Calculations on RbCu$_{2}$SnF$_{8}$ [No. 2] with r2SCAN yield a density of states at the Fermi level with spin-orbit coupling of 0.28 per eV per atom.
With r2SCAN, we obtain for ScPuSe$_{2}$ [No. 166] a density of states at the Fermi level with spin-orbit coupling of 0.93 per eV per atom.
Calculations on Pt$_{4}$B [No. 141] with r2SCAN yield a density of states at the Fermi level with spin-orbit coupling of 0.49 per eV per atom and a cohesive energy with SOC of 5.42 eV per atom.
Calculations on Ca3Mn2Ir2O12 [P1] with r2SCAN+U yield a density of states at the Fermi level with spin-orbit coupling of 0.21 per eV per atom.
Calculations on Y$_{3}$Mg$_{3}$PdPt$_{2}$ [No. 189] with r2SCAN yield a density of states at the Fermi level with spin-orbit coupling of 0.79 per eV per atom.
With r2SCAN, we obtain for ScPd$_{9}$Bi$_{2}$ [No. 123] a density of states at the Fermi level with spin-orbit coupling of 0.46 per eV per atom.
Calculations on Y$_{4}$PtGa$_{3}$ [No. 44] with r2SCAN yield a density of states at the Fermi level with spin-orbit coupling of 0.57 per eV per atom.
Calculations on LaAg2Sb2 [Cmcm] with r2SCAN+rVV10 yield a density of states at the Fermi level with spin-orbit coupling of 0.31 per eV per atom.
Calculations on PtAg$_{4}$ [No. 166] with r2SCAN yield a density of states at the Fermi level with spin-orbit coupling of 0.32 per eV per atom.
Calculations on Zr3BiN [Cmcm] with r2SCAN yield a density of states at the Fermi level with spin-orbit coupling of 0.55 per eV per atom.
With r2SCAN, we obtain for CaHf$_{5}$N$_{6}$ [No. 12] a density of states at the Fermi level with spin-orbit coupling of 0.24 per eV per atom and a cohesive energy with SOC of 6.93 eV per atom.
With r2SCAN, we obtain for Ba$_{2}$NiPt$_{4}$Sb$_{3}$ [No. 115] a density of states at the Fermi level with spin-orbit coupling of 0.46 per eV per atom.
Calculations on Ba2Au4In3Ga [P-4m2] with r2SCAN yield a density of states at the Fermi level with spin-orbit coupling of 0.52 per eV per atom.
With r2SCAN+rVV10, we obtain for CsCoAmS$_{3}$ [No. 63] a density of states at the Fermi level with spin-orbit coupling of 0.49 per eV per atom.
With r2SCAN, we obtain for ThNpS$_{2}$ [No. 166] a density of states at the Fermi level with spin-orbit coupling of 0.60 per eV per atom.
Calculations on LaAg$_{3}$Au [No. 107] with r2SCAN yield a density of states at the Fermi level with spin-orbit coupling of 0.41 per eV per atom.
With r2SCAN, we obtain for Fe2AuAl [P4mm] a density of states at the Fermi level with spin-orbit coupling of 0.38 per eV per atom.
With r2SCAN, we obtain for MgAuZn [No. 107] a density of states at the Fermi level with spin-orbit coupling of 0.26 per eV per atom.
With r2SCAN, we obtain for VCrPt$_{6}$ [No. 187] a density of states at the Fermi level with spin-orbit coupling of 1.24 per eV per atom and a cohesive energy with SOC of 5.24 eV per atom.
Calculations on HfZr9Zn2 [P4/mmm] with r2SCAN yield a density of states at the Fermi level with spin-orbit coupling of 0.97 per eV per atom and a cohesive energy with SOC of 5.00 eV per atom.
Calculations on Hf$_{2}$ZrMo [No. 123] with r2SCAN yield a density of states at the Fermi level with spin-orbit coupling of 1.50 per eV per atom.
With r2SCAN, we obtain for U$_{2}$W$_{2}$C$_{3}$ [No. 12] a density of states at the Fermi level with spin-orbit coupling of 0.97 per eV per atom.
With r2SCAN+rVV10, we obtain for Bi$_{2}$Sn$_{2}$Te$_{5}$ [No. 164] a density of states at the Fermi level with spin-orbit coupling of 0.05 per eV per atom.
With r2SCAN, we obtain for Sc$_{3}$IrGa$_{3}$Si$_{2}$ [No. 189] a density of states at the Fermi level with spin-orbit coupling of 0.24 per eV per atom.
Calculations on La2IrPd3As4 [P-4m2] with r2SCAN yield a density of states at the Fermi level with spin-orbit coupling of 0.36 per eV per atom.
With r2SCAN, we obtain for Sc$_{2}$Ir$_{3}$Ga [No. 194] a density of states at the Fermi level with spin-orbit coupling of 0.49 per eV per atom.
Calculations on Th$_{2}$Ni$_{4}$ZnSi$_{3}$ [No. 115] with r2SCAN yield a density of states at the Fermi level with spin-orbit coupling of 0.62 per eV per atom.
Calculations on Au13In2 [P-1] with r2SCAN yield a density of states at the Fermi level with spin-orbit coupling of 0.30 per eV per atom.
Calculations on MgPtSe$_{2}$ [No. 71] with r2SCAN+rVV10 yield a density of states at the Fermi level with spin-orbit coupling of 0.07 per eV per atom.
Calculations on Sr3Au3Ga [C2/m] with r2SCAN yield a density of states at the Fermi level with spin-orbit coupling of 0.60 per eV per atom.
With r2SCAN+rVV10, we obtain for Rb$_{3}$U$_{2}$TiTe$_{6}$ [No. 12] a density of states at the Fermi level with spin-orbit coupling of 0.30 per eV per atom.
Calculations on Au12Ge [Im-3] with r2SCAN yield a density of states at the Fermi level with spin-orbit coupling of 0.37 per eV per atom.